{"compound": "KNi₄Sb₂", "space_group": "No. 166", "system": "compare: mixture", "method": "PBE against the same mixture", "ΔE_PBE vs. competing-phase mixture [meV per atom]": -22}